## SnCdPb2Se4 (R-3m)
DFT (r2SCAN) results
volume of the conventional unit cell (hexagonal axes): 652.7 Å³
number of atoms in the cell: 24

## FeKF3 (I4/mcm)
MACE-MPA-0 (machine-learned potential) results
volume of the conventional unit cell (20 atoms): 299.3 Å³
volume per atom: 14.96 Å³

## NbEuBa2O6 (Fm-3m)
DFT (r2SCAN) results
volume of the conventional unit cell (Z = 4): 622.4 Å³

## alpha-HgS
r2SCAN+rVV10 results
volume of the conventional unit cell (Z = 3): 142.9 Å³

## CoPS (P21/c)
DFT (r2SCAN) results
volume of the conventional unit cell (Z = 4): 157.8 Å³

## NaNbO3 (R3c)
DFT (PBEsol) results
volume of the conventional unit cell (hexagonal axes, 30 atoms): 357.6 Å³

## ScCaNaF6 (P3)
DFT (r2SCAN) results
volume of the conventional unit cell (Z = 1): 100.5 Å³
volume per atom: 11.16 Å³

## ZrSc2As2 (P4/mbm)
DFT (r2SCAN) results
volume of the conventional unit cell (Z = 2): 196.8 Å³

## rock-salt PbSe (Fm-3m)
DFT (r2SCAN) results
volume of the conventional unit cell (8 atoms): 235.9 Å³
volume per atom: 29.49 Å³

## AlInBaO4 (P63)
DFT (r2SCAN) results
volume of the conventional unit cell: 698.5 Å³
number of formula units Z: 6
volume per atom: 16.63 Å³

## InNaSe2 (R-3m)
PET-MAD-S 1.6 (machine-learned potential) results
volume of the conventional unit cell (hexagonal axes, 12 atoms): 288.2 Å³

## IrOS (Cmmm)
DFT (PBE) results
volume of the conventional unit cell (Z = 4): 167.9 Å³

## Fe5Mn3 (R-3m)
DFT (PBEsol) results
remark: not the ground state; doubtful
volume of the conventional unit cell (hexagonal axes): 241.2 Å³
number of atoms in the cell: 24

## Ca5Se4Te (I4/m)
PET-MAD-S 1.6 (machine-learned potential) results
volume of the conventional unit cell: 549.7 Å³
number of formula units Z: 2

## ZnBeSb4 (P41)
DFT (r2SCAN) results
volume of the conventional unit cell: 692.2 Å³
number of atoms in the cell: 24

## Nb4MnC2S4 (P2/m)
MACE-MPA-0 (machine-learned potential) results
volume of the conventional unit cell: 166.7 Å³
number of formula units Z: 1